DFT results

r2SCAN run on (110)-oriented monoclinic Bi3ScMo2O12 surface in C2/c finished: surface energy = 0.48 J/m2
r2SCAN run on trigonal LaInGa2O6 in P-31m finished: net moment = 0.00 μB/atom
r2SCAN+rVV10 run on C20H13ClS in P-1 finished: mean Bader charge (C) = -0.04 e, mean Bader charge (H) = 0.06 e, mean Bader charge (S) = 0.14 e, mean Bader charge (Cl) = -0.26 e
r2SCAN with HSE06 band edges run on tetragonal ordered ZnSe0.2S0.8 in I-4m2, F_S defect, site 4f at 0 0.5 0.05 finished: transition level above valence band (+1/-1) = 2.31 eV, transition level below conduction band (+1/-1) = 0.74 eV
r2SCAN run on orthorhombic ReFeP in Pnma finished: states at the Fermi level per eV per atom of its element (Re 5d) = 0.30, states at the Fermi level per eV per atom of its element (Fe 3d) = 0.44, states at the Fermi level per eV per atom of its element (P 3p) = 0.019
r2SCAN run on tetragonal Mg3PdGa12 in P4/mmm finished: permittivity at 633 nm (ε1) = -40, permittivity at 633 nm (ε2) = 22
r2SCAN run on tetragonal HfTiZnAl in P4mm finished: sizes of spin moments (with spin-orbit coupling, Ti) = 0.77 μB, net spin moment (with spin-orbit coupling) = 1.06 μB per formula unit
r2SCAN run on orthorhombic Ba3InAlSn2 in Imm2 finished: calculated band gap = 0.00 eV
r2SCAN run on rhombohedral W2Cr3Ge in R-3m finished: resistivity times mean free path along worst axis = 14.3 ×10⁻¹⁶ Ω m², spin polarisation of current = 2 %
r2SCAN run on tetragonal Mg2RhSi2 in P4/mbm finished: absorption of a small sphere in water (400 to 700 nm) = 12 μm²/μm³, absorption of a small sphere in water (700 to 1350 nm) = 4.6 μm²/μm³
HSE06 with spin–orbit coupling run on kieserite-type MgSeO4·H2O, electron transport finished: highest power factor over relaxation time (300 K) = 3.0 ×10¹⁰ W/(m K² s), highest power factor over relaxation time (600 K) = 8.2 ×10¹⁰ W/(m K² s), highest power factor over relaxation time (900 K) = 15 ×10¹⁰ W/(m K² s)
r2SCAN run on La2RhCu in P21/m finished: electrons per atom (filled shells, Cu 3d) = 9.7, band centre from the Fermi level (filled shells, Cu 3d) = -3.30 eV
r2SCAN run on InTiN2 in P3 finished: energy of formation = -0.92 eV/atom
r2SCAN+U+rVV10 run on monoclinic MnBr2Cl2 in C2/c finished: electron density of states mass = 6.2 m_e, effective density of conduction states at 300 K = 3.9e+20 per cm³, distance to the next conduction band of its spin = 0.29 eV, hole mass = 0.12 m_e, hole density of states mass = 1.8 m_e, effective density of valence states at 300 K = 6.1e+19 per cm³
r2SCAN+rVV10 with HSE06 band edges run on wurtzite InAs, Mg_In defect, in the growth that favours it most finished: formation energy with Fermi level in mid gap = 0.53 eV
HSE06 run on Ag2Pt3O8 in C2/m finished: calculated band gap = 0.00 eV
HSE06 with spin–orbit coupling run on tetragonal Zr3Pd4Bi2Sb2 in I-42m, p-type carriers finished: Seebeck coefficient at 600 K (doping 1e+18 per cm³) = 660 μV/K, Seebeck coefficient at 600 K (doping 1e+19 per cm³) = 467 μV/K, Seebeck coefficient at 600 K (doping 1e+20 per cm³) = 275 μV/K, Seebeck coefficient at 600 K (doping 1e+21 per cm³) = 112 μV/K
r2SCAN run on orthorhombic NaBeVSe3 in Cmcm finished: energy of formation = -1.03 eV/atom
LDA run on hexagonal BaAu in P6_3/mmc finished: energy of formation = -0.59 eV/atom
HSE06 with spin–orbit coupling run on MgCdS2 in R3m, electrons finished: Seebeck coefficient at 600 K (doping 1e+18 per cm³) = -391 μV/K, Seebeck coefficient at 600 K (doping 1e+19 per cm³) = -202 μV/K, Seebeck coefficient at 600 K (doping 1e+20 per cm³) = -65 μV/K
MACE-MPA-0 (machine-learned potential) run on cubic RbMgRhH6 in F-43m finished: energy of formation = -0.17 eV/atom
r2SCAN with spin–orbit coupling run on trigonal Ca3Mg2Cu2As4 in P-3m1, p-type carriers (remark: The undoped crystal's own electrons and holes change the coefficient by 10 μV/K or more up to 10¹⁸ per cm³ at 600 K and up to 10¹⁹ at 900 K, and the second set's often at heavier doping and lower temperature too. Those values hang on the gap, and on giving electrons and holes the same relaxation time. r2SCAN usually makes a gap too narrow. HSE06 gives these bands a gap of 0.87 eV) finished: Seebeck coefficient at 300 K (doping 1e+18 per cm³) = 401 μV/K, Seebeck coefficient at 300 K (doping 1e+19 per cm³) = 218 μV/K, Seebeck coefficient at 300 K (doping 1e+20 per cm³) = 75 μV/K
r2SCAN run on C9H10Br3NO in P-1 finished: r2SCAN gap without the coupling = 3.55 eV
r2SCAN run on YRhIn4 in Cmcm finished: states at the Fermi level = 0.35 per eV per atom